CuMn2Se4 (#12) | MACE-MPA-0 (machine-learned potential) | bulk modulus 49 GPa
Gd2B5 (#14) | DFT (r2SCAN) | bulk modulus 127 GPa
Ca6GaAl2 (Immm) | DFT (r2SCAN) | bulk modulus 28 GPa
SrHf6N4S4 (#10) | DFT (r2SCAN) | bulk modulus 122 GPa